DFT results

formula; space group; functional; unit-cell volume [Å³]; number of formula units Z; volume per atom [Å³]
trigonal mercury(I) oxide; #152; r2SCAN+rVV10; 168.0; 3; 18.67